With HSE06, we obtain for MgSe (magnesium selenide) [P6_3/mmc, #194] a unit cell volume (Z = 2) of 98.32 Å³.
With PET-MAD-S 1.6+D3(BJ) (machine-learned potential), we obtain for Al2GaPAs2 [Imm2, #44] a unit cell volume of 260.4 Å³ and a number of formula units Z of 2.
With PET-OMat-S (machine-learned potential), we obtain for AlYSi [Cmcm, #63] a unit cell volume (Z = 4) of 236.5 Å³.
With rigid-ion Morse (force field), we obtain for titanium dioxide-II a unit cell volume of 125.0 Å³ and a number of atoms in the cell of 12.
With GGA-PBE, we obtain for Ni3Zr3C [Fd-3m, #227] a unit cell volume (112 atoms) of 1644 Å³.
Calculations on YTlS2 [R-3m, #166] with GGA-PBEsol yield a unit cell volume (hexagonal axes) of 300.5 Å³ and a number of formula units Z of 3.
With r²SCAN, we obtain for Sn5GeSi2 [I-4, #82] a unit cell volume of 471.7 Å³ and a number of formula units Z of 2.
Calculations on 2H-gallium antimonide with LDA yield a unit cell volume (4 atoms) of 110.5 Å³.
With r²SCAN, we obtain for tetragonal potassium azide [I4/mcm, #140] a unit cell volume of 261.0 Å³, a number of formula units Z of 4 and a volume per atom of 16.31 Å³.
Calculations on Nb5TaO15 [P1, #1] with GGA-PBEsol yield a unit cell volume (21 atoms) of 266.7 Å³.
Calculations on GaB2P2Sb [P3m1, #156] with MS0 yield a unit cell volume (6 atoms) of 99.48 Å³.
Calculations on CaGa2As2O7 [R32] with r²SCAN yield a unit cell volume (hexagonal axes, Z = 3) of 546.8 Å³.